Q: What does AMSET without the carriers' screening of phonons (r2SCAN's bands fitted to HSE06's, with spin-orbit coupling) give for SiC in P-3m1 (temperature: 900, bands: hse06, carriers: holes, doping: 19)?
A: The S (AMSET, p = 10¹⁹ cm⁻³, T = 900 K) is 440 μV K⁻¹, the p-type PF_max (AMSET, 900 K) is 12.3 μW/(cm K²), the (S²σ)_max for hole doping along the highest-PF axis (AMSET, T = 900 K) is 18.2 μW/(cm K²), the best-to-worst-axis S²σ ratio at 900 K from AMSET, at the hole concentration that maximises the best-axis S²σ is 27.7 and the dimensionless figure of merit at 900 K, optimized over hole concentration, for an assumed phonon thermal conductivity is 0.78.

Q: What does DFT-r2SCAN give for Ba4Au3Si20 in Pm-3n?
A: The shear elastic modulus is 44 GPa and the Young's modulus E is 114 GPa.

Task: estimate the r2SCAN+rVV10 with HSE06 band edges result for CuAu-I-type MnPt(110) on monoclinic Zn₃Mo₂O₉(001) (remark: this method failed a lab check: a barrier's change between two metals on one substrate).
Answer: n-type Schottky barrier height 1.28 eV and p-type Schottky barrier height 3.12 eV

Q: What does DFT (LDA) give for Cu₄Mg₂SiGeSe₈ in Amm2 (remark: doubtful: it includes the strain energy of another functional's geometry)?
A: The E_form is -0.4 eV/atom.

Q: What does DFT-r2SCAN give for SnGe₃C₂ in P3m1?
A: The average volume per atom is 17 Å3/atom.

Q: What does r2SCAN+rVV10 give for C₅H₁₂ClGaO in P2₁/c?
A: The size of the O NMR quadrupolar coupling CQ is 8.60 MHz, the highest NQR transition frequency for O is 2.28 MHz, the electric field gradient (EFG) Vzz at chlorine nuclei is 14.8 ×10²¹ V/m², the chlorine electric field gradient (EFG) asymmetry parameter is 0.13, the size of the Cl NMR quadrupolar coupling CQ is 29.2 MHz and the highest NQR transition frequency for Cl is 14.6 MHz.

Q: What does DFT-r2SCAN give for CuFeCrSe₄ in P4₁22?
A: The N(EF) is 0.21 per eV per atom.

Task: estimate the r2SCAN+rVV10 with HSE06 band edges result for an orthorhombic ZnSiN₂(010)/orthorhombic Sr₂Si(001) stack, fit 2.
Answer: Ev(ZnSiN₂) - Ev(Sr₂Si) -2.56 eV and Ec(ZnSiN₂) - Ec(Sr₂Si) 1.52 eV

Task: estimate the DFT-HSE06 result for CoRh₃Sb₄S₄ in R3.
Answer: conduction-band effective mass 2.31 mₑ

Q: What does DFT-HSE06 give for MnCoNi₁₄ in Amm2 (uniaxial ε_[010] = -3.6%, ε⊥ = 0)?
A: The DOS near EF (about ±0.4 eV) is 0.288 states/eV per atom, the spin polarisation in the vicinity of the Fermi level is -25.93 % and the maximum local spin moment is 3.772 μ_B.

Task: estimate the DFT-r2SCAN result for La₃Cu in Pnma (-0.75% biaxial strain parallel to (001)).
Answer: DOS near EF (about ±0.4 eV) 1.163 states/eV per atom, total energy per atom referenced to zero strain 0.695 meV per atom and ⟨σ∥⟩ (tension positive) -0.395 GPa

Q: What does r2SCAN+U shifted to the HSE06 gap give for Cd₆FeO₈ in I4/mmm?
A: The refractive index n (λ → ∞) is 2.35, the electronic dielectric constant is 5.53, the refractive index n (λ = 589 nm) is 2.46, the long-wavelength birefringence is 0.105, the optical birefringence at 589 nm is 0.405 and the photon energy hν at the 1 per micron onset of direct absorption is 1.37 eV.

Q: What does HSE06+SOC give for holes in La₄Bi₂O₉ in P1?
A: The thermopower S with 1e+18 carriers/cm³ at 300 K is 668 μV K⁻¹, the thermopower S with 1e+19 carriers/cm³ at 300 K is 470 μV K⁻¹, the thermopower S with 1e+20 carriers/cm³ at 300 K is 271 μV K⁻¹ and the thermopower S with 1e+21 carriers/cm³ at 300 K is 79 μV K⁻¹.

Q: What does r2SCAN with HSE06 band edges give for the point defect Asᵢ in Ba₃As₂P₄O₁₆ in C2/c (remark: further charges may be stable)?
A: The ZPL position for hole capture by a center of charge -1 is 3.25 eV, the reorganization energy for hole capture by the q = -1 defect is 1.64 eV, the PL band maximum ħω_max for radiative capture of a VBM hole in charge state -1 is 1.61 eV and the full width at half maximum of the emission band at 300 K for hole capture at charge -1 is 0.75 eV.

Q: What does DFT-r2SCAN give for the (100) surface of Cs2HgClBr3 in Immm (13.6 Å film)?
A: The surface energy γ is 0.2 J/m2.

Task: estimate the r2SCAN+rVV10 result for 1L GeSe on a Ti₂CCl₂ electrode.
Answer: energy per unit area to separate the interface into unrelaxed slabs 0.271 J/m2, vertical separation dz at the interface 3.40 Å, contact work function 4.56 eV and E_vac(with sheet) − E_vac(without sheet) 0.0862 eV

Task: estimate the r2SCAN+rVV10 result for the Au(111)–Si-terminated La₂SiO₅(010) (X1 oxyorthosilicate type) interface.
Answer: film–substrate separation 2.16 Å

Task: estimate the r2SCAN with HSE06 band edges result for the point defect Cr_Nb in double perovskite Sr₂InNbO₆ in P2₁/c (remark: further charges may be stable).
Answer: full width at half maximum of the emission band at 300 K for hole capture at charge -2 0.64 eV

Q: What does DFT-r2SCAN give for LiNiPt₂ in Cmmm?
A: The average volume per atom is 13 Å3/atom.

Task: estimate the GAM result for Zr₆WPt in I4/mmm (ε_[110] = -1.6%, uniaxial).
Answer: DOS near EF (about ±0.2 eV) 1.270 states/eV per atom, total energy per atom referenced to zero strain 2.451 meV per atom and uniaxial stress (+ tensile, − compressive) -2.113 GPa

Task: estimate the DFT-PBEsol result for a neutral Mn-on-Zn antisite in MnFe2ZnN in P4/mmm (30-atom cell).
Answer: DOS near EF (about ±0.4 eV) 1.001 states/eV per atom, spin polarisation in the vicinity of the Fermi level -7.89 %, net spin magnetisation per cell 28.24 μ_B and maximum local spin moment 3.604 μ_B

Q: What does HISS give for Sn₂PbSi₅ in Cm?
A: The computed electronic band gap is 0.7 eV.

Task: estimate the GW (G0W0@r2SCAN) result for TlPd3O4 in Fm-3m.
Answer: VBM quasiparticle weight Z 0.71 and Z_CBM 0.72

Task: estimate the DFT-r2SCAN result for Fe₂Ga in Pnma.
Answer: E_form -0.1 eV/atom